Computed values

formula	space group	system	theory	remark	result
Hf2Se3S3	Pm	electrons	r2SCAN with spin–orbit coupling	The undoped crystal's own electrons and holes change the coefficient by 10 μV/K or more up to 10¹⁹ per cm³ at 900 K, and the second set's often at heavier doping and lower temperature too. Those values hang on the gap, and on giving electrons and holes the same relaxation time. r2SCAN usually makes a gap too narrow. HSE06 gives these bands a gap of 1.21 eV	Seebeck coefficient at 300 K (doping 1e+18 per cm³) -578 μV/K; Seebeck coefficient at 300 K (doping 1e+19 per cm³) -382 μV/K; Seebeck coefficient at 300 K (doping 1e+20 per cm³) -202 μV/K; Seebeck coefficient at 300 K (doping 1e+21 per cm³) -57 μV/K
ordered Ga1.5Al0.5O3	R-3	hole transport	r2SCAN with spin–orbit coupling	-	Seebeck coefficient at 300 K (doping 1e+18 per cm³) 730 μV/K; Seebeck coefficient at 300 K (doping 1e+19 per cm³) 532 μV/K; Seebeck coefficient at 300 K (doping 1e+20 per cm³) 335 μV/K; Seebeck coefficient at 300 K (doping 1e+21 per cm³) 153 μV/K
BaAs2P	C2/m	n-type carriers	HSE06 with spin–orbit coupling	-	Seebeck coefficient at 300 K (doping 1e+18 per cm³) -436 μV/K; Seebeck coefficient at 300 K (doping 1e+19 per cm³) -241 μV/K; Seebeck coefficient at 300 K (doping 1e+20 per cm³) -76 μV/K; Seebeck coefficient at 300 K (doping 1e+21 per cm³) -34 μV/K
InSeF	C2/m	n-type carriers	HSE06 with spin–orbit coupling	-	Seebeck coefficient at 300 K (doping 1e+18 per cm³) -317 μV/K; Seebeck coefficient at 300 K (doping 1e+19 per cm³) -139 μV/K; Seebeck coefficient at 300 K (doping 1e+20 per cm³) -37 μV/K